{"formula": "Ta4Nb2Fe7", "sg": "R-3m", "xc": "r²SCAN", "mean Bader charge (Ta) [e]": 0.48, "mean Bader charge (Nb) [e]": 0.79, "mean Bader charge (Fe) [e]": -0.50}
{"formula": "LiBiSnCl6", "sg": "P-31c", "xc": "r2SCAN+rVV10", "field gradient Vzz (Li) [×10²¹ V/m²]": -0.013, "field gradient's asymmetry (Li)": 0.00, "quadrupole coupling size (Li) [MHz]": 0.012, "highest NQR line (Li) [MHz]": 0.006, "field gradient Vzz (Bi) [×10²¹ V/m²]": 3.99, "field gradient's asymmetry (Bi)": 0.00}
{"formula": "AgCdSbS4", "sg": "I-4", "xc": "PET-OMat-S+D3(BJ) (machine-learned potential)", "volume [Å³ per atom]": 25}
{"formula": "MgO (magnesia)", "case": "complex formed by gallium incorporated on the magnesium sublattice and sodium incorporated on the magnesium sublattice", "xc": "r²SCAN", "transition level above valence band (0/-2) [eV]": 5.28}
{"formula": "Ba2Pd7", "sg": "R-3m", "xc": "r²SCAN", "interband ε2 (3 eV)": 12, "interband ε2 (5 eV)": 6.4}
{"formula": "AgPS", "sg": "Pnma", "case": "interstitial C", "xc": "r2SCAN, against HSE06's band edges", "defect's donor level, below the conduction-band bottom [eV]": 0.83, "defect's acceptor level, above the valence-band top [eV]": 0.31, "defect's deepest level, from the nearer band edge [eV]": 0.31}
{"formula": "cubic InP (110) with a spinel ZnAl2S4 (110) overlayer", "xc": "r2SCAN+rVV10 with HSE06 band edges", "valence offset (film less substrate) [eV]": -1.61, "conduction offset (film less substrate) [eV]": 0.420}
{"formula": "Y3Ag4Ga2", "sg": "C2/m", "xc": "r²SCAN", "bulk modulus [GPa]": 78}
{"formula": "PmBi2PuO8", "sg": "C2/m", "xc": "r²SCAN", "remark": "4f levels left out", "energy above hull [meV/atom]": 96, "density [g/cm³]": 7.72, "net moment without 4f moments [μB per formula unit]": 0.00}
{"formula": "CsPuHCl6", "sg": "P1", "xc": "r2SCAN+U", "other spins edge below the valence band top [eV]": 0.26, "other spins edge above the conduction band bottom [eV]": 1.03}
{"formula": "Tl3Y2SbSe6", "sg": "C2/m", "xc": "HSE", "calculated band gap [eV]": 1.0}
{"formula": "rhombohedral antimony tritelluride", "sg": "R-3m", "case": "at a temperature of 300 K", "xc": "r2SCAN+rVV10", "cubic forces at classical thermal displacements percent of harmonic": 21, "four phonon percent of heat carrying phonons scattering": 9, "tunnelling percent of conductivity": 10}
{"formula": "Ga8SbP7", "sg": "F-43m", "xc": "r²SCAN", "magnetic moment [μB per atom]": 0.0}
{"formula": "Y2Zn2Te", "sg": "P-6m2", "xc": "PET-OMat-S (machine-learned potential)", "remark": "without LO-TO splitting", "highest zone-center phonon [cm⁻¹]": 213}
{"formula": "Ba2AgTeO6", "sg": "I4/m", "xc": "r2SCAN and HSE06", "strongest infrared line [cm-1]": 329, "strongest infrared line's intensity [km/mol]": 3012, "total infrared intensity [km/mol]": 8671, "highest polar longitudinal frequency [cm-1]": 683}
{"formula": "SnCdSSe", "sg": "Pm", "case": "same cell size and shape as SnGeSSe", "xc": "rev-vdW-DF2", "mean distance to the nearest neighbour [Å]": 2.675, "mean distance from the Cd site to its 3 nearest neighbours [Å]": 2.678}
{"formula": "Hf4Fe4Ge3Si4", "sg": "I4/mmm", "xc": "r²SCAN", "density [g/cm³]": 9.66, "energy above competing phases [meV/atom]": -7, "cohesive energy [eV/atom]": 5.51, "states at Fermi level [per eV per atom]": 0.43}
{"formula": "Y2Ga2Te", "sg": "R-3m", "xc": "PBEsol + SOC", "resistivity rise at 300 K [% per K]": 0.36, "resistivity at 77 K [μΩ cm]": 4.8, "resistivity of 8nm wire along best of three axes at 300 K [μΩ cm]": 75, "current weighted mean free path at 300 K [nm]": 14, "Drude lifetime at 300 K [fs]": 23, "electronic thermal conductivity by Wiedemann Franz at 300 K [W/(m K)]": 25}
{"formula": "Ca3(BO3)P", "sg": "P6_3/mmc", "case": "n-type conduction", "xc": "r2SCAN + SOC", "Seebeck coefficient at 900 K (doping 1e+18 per cm³) [μV/K]": -772, "Seebeck coefficient at 900 K (doping 1e+19 per cm³) [μV/K]": -574, "Seebeck coefficient at 900 K (doping 1e+20 per cm³) [μV/K]": -377, "Seebeck coefficient at 900 K (doping 1e+21 per cm³) [μV/K]": -189}
{"formula": "Hf2InN", "sg": "P6_3/mmc", "xc": "r²SCAN", "density [g/cm³]": 12.07, "energy above competing phases [meV/atom]": -27, "cohesive energy [eV/atom]": 6.17, "states at Fermi level [per eV per atom]": 0.36}
{"formula": "Fe2Ir3Zn", "sg": "P4/mmm", "case": "(101) face, 10.4 Å slab", "xc": "PET-OMat-S (machine-learned potential)", "surface energy [J/m²]": 2.2}
{"formula": "Rh2Fe3", "sg": "I4/mmm", "xc": "PET-OMat-S (machine-learned potential)", "shear modulus (Hill average) [GPa]": 72.16, "Young's modulus (Hill average) [GPa]": 191.3, "elastic constant C11 [GPa]": 242.7, "elastic constant C12 [GPa]": 149.6, "elastic constant C13 [GPa]": 158.9, "elastic constant C33 [GPa]": 226.1}
{"formula": "SnSbO4", "sg": "Cmmm", "xc": "r2SCAN+rVV10", "formation energy [eV per atom]": -1.6}
{"formula": "Sc4RuCu2", "sg": "R-3m", "xc": "r²SCAN", "mean Bader basin volume (Sc) [Å³]": 12.8, "mean Bader basin volume (Ru) [Å³]": 25.4, "mean Bader basin volume (Cu) [Å³]": 27.0}